When wurtzite InAs [P63mc] is calculated with PET-MAD-S 1.6 (machine-learned potential), the conventional cell volume (Z = 2) is 113.7 Å³.

When SiGe7 [Pmm2] is calculated with GFN1-xTB (tight binding), the conventional cell volume (16 atoms) is 384.2 Å³.

When In₃AlP₃Sb [Pmm2, no. 25] is calculated with DFT-PBEsol, the conventional cell volume is 209.1 Å³ and the number of atoms in the cell is 8.

We ran BEEF-vdW on InAl₂P₂Sb [I-4m2, no. 119] and found that its conventional cell volume is 308.7 Å³ and its number of atoms in the cell is 12.

When ZnSn₂O₃ [P4mm, no. 99] is calculated with rev-vdW-DF2, the conventional cell volume is 210.5 Å³ and the number of atoms in the cell is 12.

When IrAsTe [P2₁3, no. 198] is calculated with DFT-r2SCAN, the conventional cell volume is 238.8 Å³, the number of atoms in the cell is 12 and the volume per atom is 19.90 Å³.

We ran DFT-r2SCAN on Sb(SO₄)Cl [P2₁/m, no. 11] and found that its conventional cell volume is 242.5 Å³ and its number of formula units Z is 2.

We ran r2SCAN-L on Pb₆CdSe₇ [I4/mmm, no. 139] and found that its conventional cell volume is 811.0 Å³, its number of atoms in the cell is 28 and its volume per atom is 28.96 Å³.

We ran DFT-r2SCAN on USnO [P4/nmm] and found that its conventional cell volume (Z = 2) is 125.8 Å³ and its volume per atom is 20.97 Å³.

When B2 MgAg [Pm-3m, no. 221] is calculated with PBE0, the conventional cell volume (2 atoms) is 36.88 Å³ and the volume per atom is 18.44 Å³.

When Sr₂TaVO₆ [C2/m, no. 12] is calculated with DFT-PBE, the conventional cell volume (20 atoms) is 252.0 Å³ and the volume per atom is 12.60 Å³.

We ran BEEF-vdW on TiTaMo₅ [Fmm2, no. 42] and found that its conventional cell volume is 454.4 Å³ and its number of formula units Z is 4.